Computed values

## GaRbCs2F6 (Fm-3m)
r2SCAN results
unit cell volume (40 atoms): 767.2 Å³

## B1 BaS
PBEsol results
unit cell volume (8 atoms): 257.5 Å³

## TlPbCo2Cl8 (R-3)
r2SCAN+U+rVV10 results
cell volume V (hexagonal axes, Z = 3): 944.3 Å³

## MoVO5 (P4/n)
rev-vdW-DF2 results
cell volume V (14 atoms): 187.3 Å³

## Ni3Ge (I4/mmm)
r2SCAN results
unit cell volume (Z = 2): 88.32 Å³

## AuNa4Cs (I4/mcm)
r2SCAN results
unit cell volume: 1041 Å³
number of atoms in the cell: 24

## tetragonal perovskite VPbO3
MACE-MPA-0 (machine-learned potential) results
conventional cell volume: 74.56 Å³
number of formula units Z: 1

## Cs2MgFeH6 (P-3m1)
LDA results
conventional cell volume: 150.1 Å³
number of atoms in the cell: 10
volume per atom: 15.01 Å³

## SnTiSi2O8 (P3m1)
rigid-ion Morse (force field) results
unit cell volume (12 atoms): 255.0 Å³

## MgHfO3 (Cmcm)
r2SCAN results
unit cell volume: 221.2 Å³
number of formula units Z: 4

## CuF (I4/mmm)
r2SCAN results
unit cell volume (Z = 4): 93.00 Å³

## WMoN2 (Cc)
PBEsol results
unit cell volume: 318.0 Å³
number of formula units Z: 8